Calculated properties

Ag1 Au1 Rb2 Te2 [P$\bar{6}$m2], fixed K$_2$AgAuTe$_2$ cell by DFT (PBEsol) -> min. optical phonon freq. at Γ (imag. as negative) 39.55 1/cm
B3 N4 Sc1 [Pm] by PET-MAD-S 1.6 (machine-learned potential) -> min. optical phonon freq. at Γ (imag. as negative) 188.8 1/cm
B1 N1 Zr3 [R$\bar{3}$] by DFT (PBEsol) -> min. optical phonon freq. at Γ (imag. as negative) 126.7 1/cm, phonon-limited in-plane resistivity ρ$_{ab}$ at 300 K 93.40 μΩ·cm, c-axis resistivity due to electron-phonon scattering at 300 K 94.77 μΩ·cm, electron-phonon coupling constant λ 0.636, electron MFP at 300 K 2.298 nm
Ag1 Ca1 Cd1 In1 [F$\bar{4}$3m] by PET-OMAD-S (machine-learned potential) -> min. optical phonon freq. at Γ (imag. as negative) 77.55 1/cm
tetragonal Pt$_2$Si, -1.2% biaxial strain parallel to (100) by r2SCAN meta-GGA -> min. optical phonon freq. at Γ (imag. as negative) 144.7 1/cm
ordered Cs$_{0.5}$Rb$_{0.5}$AlS$_2$ [C2], uniaxial strain ∥ [010]: -1% by DFT (PBEsol) -> min. optical phonon freq. at Γ (imag. as negative) 32.91 1/cm, average ε$_∞$ 3.599, long-wavelength refractive index n$_∞$ averaged over polarisation directions 1.897
ordered In$_{0.5}$Al$_{0.5}$MoO$_4$ [P$\bar{3}$m1], +1% biaxial strain parallel to (0001) by DFT (PBEsol) -> min. optical phonon freq. at Γ (imag. as negative) 25.54 1/cm, average ε$_∞$ 3.681, long-wavelength refractive index n$_∞$ averaged over polarisation directions 1.919, Δn (n$_e$ − n$_o$) -0.105
C4 Hf1 Ti2 [Immm] by MACE-MPA-0 (machine-learned potential) -> min. optical phonon freq. at Γ (imag. as negative) 60.60 1/cm